Computed values

crystal & symmetry & method & remark & result \\
\hline
SiO2 & Cc & GGA-PBE & - & volume of the conventional unit cell (Z = 8) 371.7 Å³; volume per atom 15.49 Å³ \\
In3P2As & C222 & HSE & - & volume of the conventional unit cell (24 atoms) 638.1 Å³ \\
hcp Mg & P63/mmc & r²SCAN0 & - & volume of the conventional unit cell (2 atoms) 45.10 Å³ \\
NbBiBa2O6 & I4/m & SevenNet-0+D3(BJ) (machine-learned potential) & - & volume of the conventional unit cell (Z = 2) 319.9 Å³ \\
BeCd4STe4 & R3m & GGA-PBEsol & - & volume of the conventional unit cell (hexagonal axes) 890.9 Å³; number of atoms in the cell 30 \\
TaLuO4 & Pnc2 & GGA-PBEsol & doubtful & volume of the conventional unit cell 148.0 Å³; number of atoms in the cell 12 \\
WCa2O5 & C2 & mBEEF & - & volume of the conventional unit cell (Z = 2) 249.5 Å³ \\
Na2AsF5 & I4mm & SCAN+rVV10 & - & volume of the conventional unit cell 203.1 Å³; number of atoms in the cell 16; volume per atom 12.69 Å³ \\